| formula | space group | method | elastic constant (C11) [GPa] | elastic constant (C12) [GPa] | elastic constant (C44) [GPa] |
|---|---|---|---|---|---|
| C15 ScIr2 | Fd-3m | r²SCAN | 341 | 184 | 132 |